First-principles data

Formula, Symmetry, Theory, Result
La3Mg3Al8, Immm, DFT (r2SCAN), elastic constant (C44) 51.2 GPa; elastic constant (C55) 50.2 GPa; elastic constant (C66) 62.8 GPa
CaYMg4, F-43m, DFT (r2SCAN), elastic constant (C11) 61.1 GPa; elastic constant (C12) 26.6 GPa; elastic constant (C44) 31.3 GPa
NaLi2PO4, Pnma, DFT (r2SCAN), elastic constant (C11) 96.9 GPa; elastic constant (C12) 67.2 GPa; elastic constant (C13) 19.0 GPa; elastic constant (C22) 158 GPa; elastic constant (C23) 52.6 GPa; elastic constant (C33) 123 GPa
Ca2ZnWO6, C2/m, DFT (r2SCAN), elastic constant (C46) 8.9 GPa
NbNiRuPt, Pmmm, DFT (r2SCAN), elastic constant (C44) 177 GPa; elastic constant (C55) 162 GPa; elastic constant (C66) 165 GPa
Sc4PSe3, Cmmm, DFT (r2SCAN), elastic constant (C11) 157 GPa; elastic constant (C12) 33.7 GPa; elastic constant (C13) 76.2 GPa; elastic constant (C22) 194 GPa; elastic constant (C23) 34.3 GPa; elastic constant (C33) 159 GPa
Sr3Rh4Cu2, C2/m, DFT (r2SCAN), elastic constant (C46) 10.1 GPa
Y2(CN2)3, R-3c, DFT (r2SCAN), elastic constant (C11) 79.3 GPa; elastic constant (C12) 55.6 GPa; elastic constant (C13) 74.2 GPa; elastic constant (C33) 277 GPa; elastic constant (C44) 22.5 GPa; elastic constant (C14) 2.2 GPa
Y2WMnSi2C, Cm, DFT (r2SCAN), elastic constant (C11) 248 GPa; elastic constant (C12) 83.0 GPa; elastic constant (C13) 55.0 GPa; elastic constant (C22) 160 GPa; elastic constant (C23) 95.6 GPa; elastic constant (C33) 210 GPa
Ag2BeSnS4, I-42m, DFT (r2SCAN), elastic constant (C11) 79.9 GPa; elastic constant (C12) 59.3 GPa; elastic constant (C13) 55.2 GPa; elastic constant (C33) 102 GPa; elastic constant (C44) 25.8 GPa; elastic constant (C66) 38.9 GPa
Sc2Mn3Ni, C2/m, DFT (r2SCAN), elastic constant (C44) 50.4 GPa; elastic constant (C55) 59.9 GPa; elastic constant (C66) 47.4 GPa; elastic constant (C15) -16.4 GPa; elastic constant (C25) -0.2 GPa; elastic constant (C35) -1.6 GPa
Zn13Al3, Amm2, DFT (r2SCAN), elastic constant (C11) 124 GPa; elastic constant (C12) 69.4 GPa; elastic constant (C13) 71.2 GPa; elastic constant (C22) 82.3 GPa; elastic constant (C23) 70.3 GPa; elastic constant (C33) 159 GPa
YNb2Ga2, I4/mmm, DFT (r2SCAN), elastic constant (C11) 123 GPa; elastic constant (C12) 120 GPa; elastic constant (C13) 87.2 GPa; elastic constant (C33) 212 GPa; elastic constant (C44) 83.0 GPa; elastic constant (C66) 35.9 GPa
SrBiCuS3, P21/m, DFT (r2SCAN), elastic constant (C44) 20.8 GPa; elastic constant (C55) 23.5 GPa; elastic constant (C66) 42.2 GPa; elastic constant (C15) -2.9 GPa; elastic constant (C25) -1.9 GPa; elastic constant (C35) 0.2 GPa
TaNb3Ga2C2, P3m1, DFT (r2SCAN), elastic constant (C11) 329 GPa; elastic constant (C12) 96.0 GPa; elastic constant (C13) 148 GPa; elastic constant (C33) 302 GPa; elastic constant (C44) 144 GPa; elastic constant (C14) 0.0 GPa
CuFeF5, P-1, r²SCAN+U, elastic constant (C24) -4.2 GPa; elastic constant (C25) -1.8 GPa; elastic constant (C26) -15.4 GPa; elastic constant (C34) -6.2 GPa; elastic constant (C35) -27.0 GPa; elastic constant (C36) -2.3 GPa
Ca3Mg2Ag, P4/mmm, DFT (r2SCAN), elastic constant (C11) 42.8 GPa; elastic constant (C12) 21.9 GPa; elastic constant (C13) 26.1 GPa; elastic constant (C33) 34.0 GPa; elastic constant (C44) 24.1 GPa; elastic constant (C66) 16.7 GPa
Co(CH4N2S)2(SCN)2, P-1, r²SCAN+rVV10, elastic constant (C24) 2.9 GPa; elastic constant (C25) -0.2 GPa; elastic constant (C26) -6.4 GPa; elastic constant (C34) 2.6 GPa; elastic constant (C35) -3.6 GPa; elastic constant (C36) -10.0 GPa
BaNiRhCu, R3m, DFT (r2SCAN), elastic constant (C11) 186 GPa; elastic constant (C12) 77.9 GPa; elastic constant (C13) 22.7 GPa; elastic constant (C33) 120 GPa; elastic constant (C44) 9.0 GPa; elastic constant (C14) 4.9 GPa
MgCdSeS, R3m, r²SCAN+rVV10 and r²SCAN, elastic constant (C11) 84.1 GPa; elastic constant (C12) 44.0 GPa; elastic constant (C13) 39.0 GPa; elastic constant (C33) 91.5 GPa; elastic constant (C44) 14.3 GPa; elastic constant (C14) -7.6 GPa
TiW, Cmmm, DFT (r2SCAN), elastic constant (C44) 61.9 GPa; elastic constant (C55) 28.8 GPa; elastic constant (C66) 71.2 GPa
Sc4HfP5, Immm, DFT (r2SCAN), elastic constant (C44) 63.7 GPa; elastic constant (C55) 107 GPa; elastic constant (C66) 64.0 GPa
C10H30N4NiO6, P-1, r²SCAN+rVV10, elastic constant (C44) 6.6 GPa; elastic constant (C55) 3.6 GPa; elastic constant (C66) 5.1 GPa; elastic constant (C14) 1.3 GPa; elastic constant (C15) 1.8 GPa; elastic constant (C16) -2.4 GPa
Nb3Ru3Pd2, Pmmm, DFT (r2SCAN), elastic constant (C44) 138 GPa; elastic constant (C55) 110 GPa; elastic constant (C66) 130 GPa
Ga2(HPO3)3·4H2O, P21, DFT (r2SCAN), elastic constant (C44) 28.5 GPa; elastic constant (C55) 17.0 GPa; elastic constant (C66) 29.4 GPa; elastic constant (C15) -4.7 GPa; elastic constant (C25) -1.0 GPa; elastic constant (C35) 0.6 GPa
Sr2Al2Ge2P, C2/m, DFT (r2SCAN), elastic constant (C11) 65.6 GPa; elastic constant (C12) 42.3 GPa; elastic constant (C13) 36.2 GPa; elastic constant (C22) 129 GPa; elastic constant (C23) 15.9 GPa; elastic constant (C33) 84.0 GPa
La2Au7Al3, P2/m, DFT (r2SCAN), elastic constant (C46) -2.5 GPa
Ag2ZnF6, P21/c, DFT (r2SCAN), elastic constant (C44) 15.3 GPa; elastic constant (C55) 21.9 GPa; elastic constant (C66) 18.4 GPa; elastic constant (C15) -24.6 GPa; elastic constant (C25) -4.0 GPa; elastic constant (C35) -14.2 GPa
Ba2ScP2, Ibam, r²SCAN+rVV10, elastic constant (C11) 60.9 GPa; elastic constant (C12) 39.9 GPa; elastic constant (C13) 32.4 GPa; elastic constant (C22) 84.1 GPa; elastic constant (C23) 21.8 GPa; elastic constant (C33) 85.1 GPa
V4WRu3, Pmmm, DFT (r2SCAN), elastic constant (C11) 426 GPa; elastic constant (C12) 185 GPa; elastic constant (C13) 174 GPa; elastic constant (C22) 408 GPa; elastic constant (C23) 192 GPa; elastic constant (C33) 412 GPa
BaMnPtO6, P312, DFT (r2SCAN), elastic constant (C11) 202 GPa; elastic constant (C12) 107 GPa; elastic constant (C13) 58.7 GPa; elastic constant (C33) 114 GPa; elastic constant (C44) 34.4 GPa; elastic constant (C15) -16.0 GPa
Mn3Cr2O8, C2/m, r²SCAN+U, elastic constant (C46) -7.2 GPa